First-principles data

We ran r2SCAN+U on NaBiCu₂O₄ (P4/nmm) and found that its energy of formation is -1.15 eV per atom.
We ran r2SCAN+rVV10 on NaTlHgS2 (C2/m) and found that its energy of formation is -0.57 eV per atom.
When CoRhGe (P4/nmm) is calculated with r²SCAN, the energy of formation is -0.27 eV per atom.
When HfRuSi2 (Immm) is calculated with r²SCAN, the energy of formation is -0.78 eV per atom.
When Sr₅Ga₆O₁₄ (P2₁/c) is calculated with HSE, the energy of formation is -2.41 eV per atom.
We ran r²SCAN on K₃DyHo₂O₆ (C2/m) and found that its energy of formation is -3.05 eV per atom.
When W₂RuPt₃Ni₂ (Fmmm) is calculated with GGA-PBEsol, the energy of formation is -0.07 eV per atom.
We ran r²SCAN on Zn₂TaN₃ (Cmc2₁) and found that its energy of formation is -0.69 eV per atom.
When VIrMn (P63/mmc) is calculated with mBEEF, the energy of formation is -0.17 eV per atom.
We ran r²SCAN on Ti₂Se (P6₃/mmc) and found that its energy of formation is -0.82 eV per atom.
We ran r2SCAN+U on NaFe₄In₅Mo₆O₃₂ (P1) and found that its energy of formation is -1.88 eV per atom.
When In₃Al₃P₅Bi (Cm) is calculated with vdW-DF3-opt1 (remark: doubtful: it includes the strain energy of another functional's geometry), the energy of formation is -0.28 eV per atom.
When NaPd₃O₄ (Pm3̄n) is calculated with r²SCAN, the energy of formation is -0.89 eV per atom.
When ordered Hf₀.₂₅Zr₀.₂₅Ti₀.₅Ge₀.₅Si₁.₅ (C2) is calculated with GAM, the energy of formation is -0.82 eV per atom.
We ran MACE-MPA-0 (machine-learned potential) on Mg₃Ni₃P₄ (P4̄3m) and found that its energy of formation is -0.41 eV per atom.
We ran PBEsol+D3 on CaAl₄ (I4/mmm) and found that its energy of formation is -0.20 eV per atom.